Simulation summary

Ca<sub>2</sub>BiSbO<sub>6</sub> in R-3 / DFT (PBEsol) / cell volume V (hexagonal axes, 30 atoms): 422.4 Å³ / volume per atom: 14.08 Å³
GaAl2NAs2 in Imm2 / PET-OMAD-S (machine-learned potential) / unit cell volume (12 atoms): 217.2 Å³
olivine NaMnPO<sub>4</sub> / HSE06 hybrid DFT / unit cell volume (Z = 4): 334.3 Å³ / volume per atom: 11.94 Å³
ordered Ga<sub>0.75</sub>Al<sub>0.25</sub>P in P-43m / GFN1-xTB (tight binding) / unit cell volume (8 atoms): 177.7 Å³
Tl<sub>2</sub>Cu<sub>9</sub>Se<sub>6</sub> in P422 / r2SCAN meta-GGA / unit-cell volume (Z = 1): 318.9 Å³ / volume per atom: 18.76 Å³
Sr<sub>3</sub>Au<sub>2</sub>Zn<sub>2</sub>As<sub>4</sub> in P-3m1 / r2SCAN meta-GGA / cell volume (11 atoms): 264.1 Å³ / volume per atom: 24.01 Å³
CsCl-type LiAg / DFT (PBEsol) / unit-cell volume: 30.07 Å³ / number of formula units Z: 1
BaAgSi in Immm / PET-OMat-S (machine-learned potential) / unit-cell volume: 340.2 Å³ / number of atoms in the cell: 12
MgAu<sub>2</sub>In in Fm-3m / revTPSS / cell volume: 293.2 Å³ / number of atoms in the cell: 16
TaRu<sub>3</sub> in Pm-3m / PBEsol+SOC / cell volume V (Z = 1): 57.26 Å³ / volume per atom: 14.31 Å³
Mg<sub>2</sub>NCl in R-3m / DFT (PBE) / unit cell volume (hexagonal axes, 12 atoms): 172.0 Å³
BaSr<sub>2</sub>Ru<sub>3</sub>O<sub>9</sub> in P4/mmm / MACE-MPA-0 (machine-learned potential) / unit-cell volume (Z = 1): 193.2 Å³
VNi<sub>14</sub>Ge in P4/mmm / r2SCAN meta-GGA / cell volume V (16 atoms): 172.2 Å³ / volume per atom: 10.76 Å³
NbCoCu<sub>4</sub> in F-43m / BEEF-vdW / unit cell volume: 309.1 Å³ / number of atoms in the cell: 24
In<sub>2</sub>GaP<sub>2</sub>As in I4mm / DFT-LDA / unit cell volume: 237.5 Å³ / number of formula units Z: 2 / volume per atom: 19.79 Å³
SnCdHgSe<sub>3</sub> in P3m1 / DFT-LDA / volume of the unit cell: 180.0 Å³ / number of atoms in the cell: 6